DFT results

ordered ZnS0.6Se0.4 (I-4m2) by PBEsol => lowest optical phonon at the zone centre (negative if imaginary) 57.38 cm⁻¹, mean electronic relative permittivity 6.620, long-wavelength refractive index (mean over directions) 2.573, birefringence (extraordinary less ordinary index) -0.011
Tl2Ta2O7 (Fd-3m) by HSE06 => calculated band gap with spin-orbit coupling 0.00 eV
Na2MnHfS4 (P2/m) by r²SCAN => hole mass (along b) 0.77 m_e, hole mass (at 6° from [101]) 2.2 m_e, hole mass (at 2° from [10−1]) 8.4 m_e
Sc3Mo4 (I4/mmm) by r²SCAN => reflectance (450 nm) 53 %, reflectance (550 nm) 54 %, reflectance (633 nm) 54 %, reflectance (650 nm) 54 %
TiWNiAl5 (P2) by MS-PBEl => density of states within about 0.2 eV of the Fermi level 0.568 states/eV per atom
Ca3Rh9Sn3Si2 (P-62m) by r²SCAN => states at the Fermi level per eV per atom of its element (Ca 3d) 0.12, states at the Fermi level per eV per atom of its element (Rh 4d) 0.46, states at the Fermi level per eV per atom of its element (Sn 5s) 0.015, states at the Fermi level per eV per atom of its element (Sn 5p) 0.24, states at the Fermi level per eV per atom of its element (Si 3p) 0.12
C2H5ClN6PbS (P21/c) by HSE06 => calculated least direct gap 4.14 eV, calculated band gap with spin-orbit coupling 3.77 eV, calculated least direct gap with spin-orbit coupling 3.77 eV
Ba4InBi8 (Pmm2) by r2SCAN+rVV10 => electrons per atom (filled shells, Ba 5p) 6.0, band centre from the Fermi level (filled shells, Ba 5p) -14.00 eV, electrons per atom (filled shells, In 5s) 1.4, band centre from the Fermi level (filled shells, In 5s) -5.32 eV, electrons per atom (filled shells, In 5p) 2.0, electrons per atom (filled shells, Bi 6s) 1.9